Simulation summary

Zr8N8Te3Se in Imm2, No. 44
functional: PET-OMAD-S (machine-learned potential)
volume of the unit cell: 640.1 Å³
number of formula units Z: 2

CsCdBi in P4/nmm
functional: r²SCAN+rVV10
volume of the unit cell (6 atoms): 227.6 Å³

HfSn2GeO8 in Immm, No. 71
functional: vdW-DF-cx
volume of the unit cell: 287.7 Å³
number of atoms in the cell: 24
volume per atom: 11.99 Å³

GaAl7N2As6 in Pm, No. 6
functional: GFN1-xTB (tight binding)
volume of the unit cell: 308.7 Å³
number of formula units Z: 1

K3TaS4 in P-43m, No. 215
functional: PET-MAD-S 1.6 (machine-learned potential)
volume of the unit cell: 466.4 Å³
number of formula units Z: 1

BaSrTi2O6 in Fm-3m, No. 225
functional: r²SCAN
volume of the unit cell: 495.6 Å³
number of atoms in the cell: 40

SrCa2O3 in P-3m1, No. 164
functional: r²SCAN
volume of the unit cell: 89.22 Å³
number of atoms in the cell: 6

Rh5As2 in Cmcm, No. 63
functional: r²SCAN+rVV10
volume of the unit cell: 2099 Å³
number of atoms in the cell: 140

Rb2AgPO4 in P2_1/m, No. 11
functional: GGA-PBEsol
volume of the unit cell (16 atoms): 261.4 Å³
volume per atom: 16.34 Å³

CsAuSe3 in C2/c
functional: r²SCAN+rVV10
volume of the unit cell: 621.0 Å³
number of formula units Z: 4

Ba3SiO5 in P-43m, No. 215
functional: GGA-PBEsol
volume of the unit cell (9 atoms): 164.2 Å³
volume per atom: 18.25 Å³

ScGe2NbO6 in Amm2, No. 38
functional: MACE-MPA-0 (machine-learned potential)
volume of the unit cell: 286.2 Å³
number of atoms in the cell: 20
volume per atom: 14.31 Å³

PdPt3Se8 in R-3, No. 148
functional: GGA-PBEsol
volume of the unit cell (hexagonal axes, Z = 3): 693.6 Å³
volume per atom: 19.27 Å³

InGaZnO4 in Imma, No. 74
functional: r²SCAN+D4
volume of the unit cell (Z = 4): 319.6 Å³

orthorhombic ErVO3
functional: r²SCAN+U
volume of the unit cell (20 atoms): 219.8 Å³

ReIr in Pmma, No. 51
functional: r²SCAN
volume of the unit cell (Z = 2): 57.16 Å³
volume per atom: 14.29 Å³